Computed values

Q: What does DFT-HSE06 give for hexagonal Be1 Na1 P1 [P-6m2, No. 187]?
A: The theoretical band gap is 1.25 eV.

Task: estimate the r²SCAN+U result for orthorhombic Mg1 Mn1 O4 Sn1 [Imma, No. 74].
Answer: mean phonon frequency (Mg) 319 cm-1, mean phonon frequency (Mn) 202 cm-1, mean phonon frequency (Sn) 208 cm-1 and mean phonon frequency (O) 434 cm-1

Task: estimate the DFT-PBEsol result for rhombohedral Br1 Li4 N1 [R-3m, No. 166] (remark: doubtful).
Answer: hole mass (harmonic mean over directions) 0.933 m_e

Task: estimate the DFT-r2SCAN result for Ta4WC4 [I4/m].
Answer: theoretical band gap 0.00 eV

Q: What does DFT-r2SCAN give for ZrTi2Co3 [P4/mmm]?
A: The unscreened plasma energy of free electrons is 4.10 eV, the least unscreened plasma energy over polarisations is 3.17 eV, the lowest plasmon is 15.78 eV, the sunlight absorbed by an opaque piece is 47 %, the daylight through a 10 nm film is 21 % and the width of hyperbolic range is 0.00 eV.

Q: What does DFT-HSE06 give for monoclinic C13H13ClO5 [C2, No. 5]?
A: The theoretical band gap is 3.99 eV.

Task: estimate the HSE06+BSE result for C2H7NS [Cc] (at 3 GPa).
Answer: binding energy of the lowest direct exciton 0.985 eV, energy of the lowest bright exciton 4.463 eV and refractive index at 589 nm with excitons 1.918

Q: What does r²SCAN+rVV10 give for Pbcn Mo2C (111) on a Pnma Sr3SiO (010) substrate (remark: this method failed a lab check: work of separation)?
A: The work of separation is 2.22 J/m².